Calculated properties

We ran HSE06 on lead titanium oxide (Pb2Ti3O8) (space group C2/m) and found that its mean distance from Pb to its 3 nearest neighbours is 2.282 Å.